Simulation summary

According to HSE06 + SOC, β-diplatinum silicide has an equilibrium electron-hole pair density of the undoped crystal at 300 K of 1.7e+21 cm⁻³, an equilibrium electron-hole pair density of the undoped crystal at 600 K of 1.7e+21 cm⁻³ and an equilibrium electron-hole pair density of the undoped crystal at 900 K of 1.8e+21 cm⁻³. According to DFT-r2SCAN, Pt2ZnAl2Si (I-42d) has a density of 8.92 g/cm3, a signed distance to the hull of all other phases (positive above) of 50 meV/atom, an atomization energy per atom of 4.86 eV per atom and an electronic density of states at the Fermi level N(EF) of 0.36 per eV per atom. According to DFT-HSE06, substitutional Nb on the W site in barium tungsten oxide-II (Wyckoff 4e, x = 0.01, y = 0.16, z = 0.42) has an ε(+2/+1) − Ev of 1.01 eV, an Ec − ε(+2/+1) of 4.13 eV, an ε(+1/−1) − Ev of 1.38 eV and an Ec − ε(+1/−1) of 3.75 eV. According to DFT-r2SCAN, strontium zirconium trioxide (R-3) (remark: without LO-TO splitting) has a top zone-centre optical mode of 652 1/cm. At the DFT-r2SCAN level, Sr3NiIn3Ge2 (P-62m) shows a per-atom electron population of the occupied Ge(4s) states of 1.6, an occupied Ge 4s band centre relative to EF of -7.88 eV, a per-atom electron population of the occupied Ge(4p) states of 3.5 and an occupied Ge 4p band centre relative to EF of -1.61 eV. At the r²SCAN+rVV10 shifted to the HSE06 gap level, K2BaHgCl6 (R3) shows a n(0) of 1.69, a high-frequency dielectric constant ε∞ of 2.86, an index of refraction at 589 nm of 1.72, a Δn (long-wavelength limit) of 0.015, a birefringence at 589 nm of 0.016 and an Abbe number Vd of 30. At the r²SCAN+rVV10 and r²SCAN level, Ga2Te2Se (Cc) shows an electron–LO-phonon coupling constant αe of 0.629, a conduction-band polaron binding energy of 12 meV, a Fröhlich electron-phonon coupling parameter for holes of 0.742, a hole-polaron binding energy Eb of 16 meV and an average energy of the polar longitudinal-optic modes of 20 meV. At the DFT-PBEsol level, BAl4P4As (I-4) shows an atomic volume of 18.8 A^3/atom. According to DFT-HSE06, CaPt3Ge2 (C2/m) has a calculated bandgap energy of 0.00 eV. According to DFT-r2SCAN, IrSb2 (P21/c) (at 300 K) has a phonon frequency below which 50% of the heat is carried of 59 1/cm and a phonon frequency below which 90% of the heat is carried of 120 1/cm. At the SevenNet-0 (machine-learned potential) level, CaOsF6 (R-3m) shows a lowest optical phonon frequency at Γ (imaginary shown as negative) of -64.96 1/cm. At the PET-OMAD-S (machine-learned potential) level, Ta3Si2 (P4/mbm) shows a stiffness matrix element C44 of 124.1 GPa, a maximum zone-centre vibrational frequency of the computational cell of 473.9 1/cm, a Poisson's ratio from the Hill-averaged bulk and shear moduli of 0.267, a longitudinal wave velocity of the polycrystalline aggregate of 5.241 km/s, a transverse elastic wave velocity in the polycrystal of 2.957 km/s and a θD from the mean sound velocity of 393.3 K.